{"formula": "DyPd2Si", "sg": "Pnma, no. 62", "xc": "r2SCAN meta-GGA", "imaginary part of the interband dielectric function at 0.5 eV": 49, "imaginary part of the interband dielectric function at 0.75 eV": 35, "imaginary part of the interband dielectric function at 1 eV": 28, "imaginary part of the interband dielectric function at 1.25 eV": 27, "imaginary part of the interband dielectric function at 1.5 eV": 27, "imaginary part of the interband dielectric function at 2 eV": 23}
{"formula": "SrRhPdAl5", "sg": "Imm2", "xc": "r2SCAN meta-GGA", "imaginary part of the interband dielectric function at 0.5 eV": 62, "imaginary part of the interband dielectric function at 0.75 eV": 47, "imaginary part of the interband dielectric function at 1 eV": 43, "imaginary part of the interband dielectric function at 1.25 eV": 31, "imaginary part of the interband dielectric function at 1.5 eV": 19, "imaginary part of the interband dielectric function at 2 eV": 11}
{"formula": "Ba2GaBiP", "sg": "P21/m, no. 11", "xc": "r²SCAN+rVV10", "imaginary part of the interband dielectric function at 0.5 eV": 4.4, "imaginary part of the interband dielectric function at 0.75 eV": 3.5, "imaginary part of the interband dielectric function at 1 eV": 6.8, "imaginary part of the interband dielectric function at 1.25 eV": 8.1, "imaginary part of the interband dielectric function at 1.5 eV": 7.2, "imaginary part of the interband dielectric function at 2 eV": 6.1}
{"formula": "Y3Rh2Ir7", "sg": "R-3m, no. 166", "xc": "r2SCAN meta-GGA", "imaginary part of the interband dielectric function at 0.5 eV": 99, "imaginary part of the interband dielectric function at 0.75 eV": 61, "imaginary part of the interband dielectric function at 1 eV": 55, "imaginary part of the interband dielectric function at 1.25 eV": 55, "imaginary part of the interband dielectric function at 1.5 eV": 47, "imaginary part of the interband dielectric function at 2 eV": 29}
{"formula": "Y2Sc2O", "sg": "P4/mmm, no. 123", "xc": "r2SCAN meta-GGA", "imaginary part of the interband dielectric function at 3 eV": 7.7, "imaginary part of the interband dielectric function at 5 eV": 4.6}
{"formula": "BaIrAs", "sg": "P213, no. 198", "xc": "r²SCAN+rVV10", "imaginary part of the interband dielectric function at 3 eV": 12, "imaginary part of the interband dielectric function at 5 eV": 5.4}
{"formula": "ErNi4Au", "sg": "F-43m, no. 216", "xc": "r2SCAN meta-GGA", "imaginary part of the interband dielectric function at 0.5 eV": 66, "imaginary part of the interband dielectric function at 0.75 eV": 49, "imaginary part of the interband dielectric function at 1 eV": 54, "imaginary part of the interband dielectric function at 1.25 eV": 41, "imaginary part of the interband dielectric function at 1.5 eV": 39, "imaginary part of the interband dielectric function at 2 eV": 24}
{"formula": "Ba3MgTe2O9", "sg": "P-3m1, no. 164", "xc": "r2SCAN meta-GGA", "imaginary part of the interband dielectric function at 0.5 eV": 9.9, "imaginary part of the interband dielectric function at 0.75 eV": 7.9, "imaginary part of the interband dielectric function at 1 eV": 8.8, "imaginary part of the interband dielectric function at 1.25 eV": 9.6, "imaginary part of the interband dielectric function at 1.5 eV": 3.1, "imaginary part of the interband dielectric function at 2 eV": 1.0}
{"formula": "VCrFeSi", "sg": "F-43m, no. 216", "xc": "r2SCAN meta-GGA", "imaginary part of the interband dielectric function at 3 eV": 36, "imaginary part of the interband dielectric function at 5 eV": 10}
{"formula": "Rh2PtSn", "sg": "P4/mmm, no. 123", "xc": "r2SCAN meta-GGA", "imaginary part of the interband dielectric function at 0.5 eV": 20, "imaginary part of the interband dielectric function at 0.75 eV": 23, "imaginary part of the interband dielectric function at 1 eV": 30, "imaginary part of the interband dielectric function at 1.25 eV": 39, "imaginary part of the interband dielectric function at 1.5 eV": 39, "imaginary part of the interband dielectric function at 2 eV": 34}
{"formula": "Pt5Au3", "sg": "Cmmm, no. 65", "xc": "r2SCAN meta-GGA", "imaginary part of the interband dielectric function at 0.5 eV": 120, "imaginary part of the interband dielectric function at 0.75 eV": 61, "imaginary part of the interband dielectric function at 1 eV": 41, "imaginary part of the interband dielectric function at 1.25 eV": 32, "imaginary part of the interband dielectric function at 1.5 eV": 26, "imaginary part of the interband dielectric function at 2 eV": 19}
{"formula": "Ba2Ag3Au4In", "sg": "P-4m2, no. 115", "xc": "r2SCAN meta-GGA", "imaginary part of the interband dielectric function at 3 eV": 4.4, "imaginary part of the interband dielectric function at 5 eV": 5.0}
{"formula": "BaPd2Al9", "sg": "P6/mmm", "xc": "r2SCAN meta-GGA", "imaginary part of the interband dielectric function at 3 eV": 17, "imaginary part of the interband dielectric function at 5 eV": 4.7}
{"formula": "Y2ScZn2", "sg": "Immm", "xc": "r2SCAN meta-GGA", "imaginary part of the interband dielectric function at 3 eV": 6.1, "imaginary part of the interband dielectric function at 5 eV": 5.4}
{"formula": "Ba2Sc2Sb2As", "sg": "I4/mmm, no. 139", "xc": "r²SCAN+rVV10", "imaginary part of the interband dielectric function at 0.5 eV": 19, "imaginary part of the interband dielectric function at 0.75 eV": 7.9, "imaginary part of the interband dielectric function at 1 eV": 5.0, "imaginary part of the interband dielectric function at 1.25 eV": 6.9, "imaginary part of the interband dielectric function at 1.5 eV": 6.6, "imaginary part of the interband dielectric function at 2 eV": 10}
{"formula": "AlZr4N2S", "sg": "P-6m2, no. 187", "xc": "r2SCAN meta-GGA", "imaginary part of the interband dielectric function at 3 eV": 13, "imaginary part of the interband dielectric function at 5 eV": 5.7}
{"formula": "KTiS2", "sg": "R-3m", "xc": "r2SCAN meta-GGA", "imaginary part of the interband dielectric function at 0.5 eV": 18, "imaginary part of the interband dielectric function at 0.75 eV": 8.7, "imaginary part of the interband dielectric function at 1 eV": 3.8, "imaginary part of the interband dielectric function at 1.25 eV": 0.85, "imaginary part of the interband dielectric function at 1.5 eV": 0.19, "imaginary part of the interband dielectric function at 2 eV": 0.47}
{"formula": "MgIn12Sn3", "sg": "P4/mmm, no. 123", "xc": "r2SCAN meta-GGA", "imaginary part of the interband dielectric function at 0.5 eV": 211, "imaginary part of the interband dielectric function at 0.75 eV": 105, "imaginary part of the interband dielectric function at 1 eV": 62, "imaginary part of the interband dielectric function at 1.25 eV": 46, "imaginary part of the interband dielectric function at 1.5 eV": 33, "imaginary part of the interband dielectric function at 2 eV": 17}
{"formula": "Sr2PtGeN", "sg": "P21/m", "xc": "r2SCAN meta-GGA", "imaginary part of the interband dielectric function at 0.5 eV": 42, "imaginary part of the interband dielectric function at 0.75 eV": 21, "imaginary part of the interband dielectric function at 1 eV": 13, "imaginary part of the interband dielectric function at 1.25 eV": 6.3, "imaginary part of the interband dielectric function at 1.5 eV": 3.1, "imaginary part of the interband dielectric function at 2 eV": 1.6}
{"formula": "Pd3Au8", "sg": "C2/m, no. 12", "xc": "r2SCAN meta-GGA", "imaginary part of the interband dielectric function at 0.5 eV": 84, "imaginary part of the interband dielectric function at 0.75 eV": 27, "imaginary part of the interband dielectric function at 1 eV": 14, "imaginary part of the interband dielectric function at 1.25 eV": 17, "imaginary part of the interband dielectric function at 1.5 eV": 16, "imaginary part of the interband dielectric function at 2 eV": 14}
{"formula": "Nb14WIn", "sg": "P4/mmm, no. 123", "xc": "r2SCAN meta-GGA", "imaginary part of the interband dielectric function at 0.5 eV": 109, "imaginary part of the interband dielectric function at 0.75 eV": 74, "imaginary part of the interband dielectric function at 1 eV": 59, "imaginary part of the interband dielectric function at 1.25 eV": 40, "imaginary part of the interband dielectric function at 1.5 eV": 34, "imaginary part of the interband dielectric function at 2 eV": 23}
{"formula": "Ca2Rh2Zn3Ga", "sg": "Cm, no. 8", "xc": "r2SCAN meta-GGA", "imaginary part of the interband dielectric function at 3 eV": 8.4, "imaginary part of the interband dielectric function at 5 eV": 4.0}
{"formula": "Ca2Ag2In3", "sg": "C2/m", "xc": "r2SCAN meta-GGA", "imaginary part of the interband dielectric function at 0.5 eV": 82, "imaginary part of the interband dielectric function at 0.75 eV": 53, "imaginary part of the interband dielectric function at 1 eV": 35, "imaginary part of the interband dielectric function at 1.25 eV": 28, "imaginary part of the interband dielectric function at 1.5 eV": 25, "imaginary part of the interband dielectric function at 2 eV": 17}
{"formula": "Ba2YHfO6", "sg": "Fm-3m, no. 225", "xc": "r2SCAN meta-GGA", "imaginary part of the interband dielectric function at 3 eV": 0.07, "imaginary part of the interband dielectric function at 5 eV": 0.00}
{"formula": "Y3Rh7Pd2", "sg": "R-3m, no. 166", "xc": "r2SCAN meta-GGA", "imaginary part of the interband dielectric function at 3 eV": 16, "imaginary part of the interband dielectric function at 5 eV": 6.7}
{"formula": "Ca2Ir3ZnSi4", "sg": "P-4m2, no. 115", "xc": "r2SCAN meta-GGA", "imaginary part of the interband dielectric function at 3 eV": 8.7, "imaginary part of the interband dielectric function at 5 eV": 6.3}
{"formula": "TiFe2Co5", "sg": "I4/mmm, no. 139", "xc": "r2SCAN meta-GGA", "imaginary part of the interband dielectric function at 0.5 eV": 49, "imaginary part of the interband dielectric function at 0.75 eV": 29, "imaginary part of the interband dielectric function at 1 eV": 33, "imaginary part of the interband dielectric function at 1.25 eV": 26, "imaginary part of the interband dielectric function at 1.5 eV": 23, "imaginary part of the interband dielectric function at 2 eV": 25}
{"formula": "Mg3Pd4In4", "sg": "Immm", "xc": "r2SCAN meta-GGA", "imaginary part of the interband dielectric function at 3 eV": 7.6, "imaginary part of the interband dielectric function at 5 eV": 4.6}
{"formula": "La5Al4", "sg": "C2/m, no. 12", "xc": "r2SCAN meta-GGA", "imaginary part of the interband dielectric function at 0.5 eV": 77, "imaginary part of the interband dielectric function at 0.75 eV": 54, "imaginary part of the interband dielectric function at 1 eV": 41, "imaginary part of the interband dielectric function at 1.25 eV": 36, "imaginary part of the interband dielectric function at 1.5 eV": 32, "imaginary part of the interband dielectric function at 2 eV": 22}
{"formula": "IrCuZnGa", "sg": "F-43m, no. 216", "xc": "r2SCAN meta-GGA", "imaginary part of the interband dielectric function at 3 eV": 7.0, "imaginary part of the interband dielectric function at 5 eV": 7.1}
{"formula": "W2MoAl", "sg": "Ama2, no. 40", "xc": "r2SCAN meta-GGA", "imaginary part of the interband dielectric function at 3 eV": 23, "imaginary part of the interband dielectric function at 5 eV": 17}
{"formula": "AgNbS2", "sg": "P63/mmc, no. 194", "xc": "r2SCAN meta-GGA", "imaginary part of the interband dielectric function at 0.5 eV": 0.01, "imaginary part of the interband dielectric function at 0.75 eV": 3.0, "imaginary part of the interband dielectric function at 1 eV": 11, "imaginary part of the interband dielectric function at 1.25 eV": 10, "imaginary part of the interband dielectric function at 1.5 eV": 11, "imaginary part of the interband dielectric function at 2 eV": 13}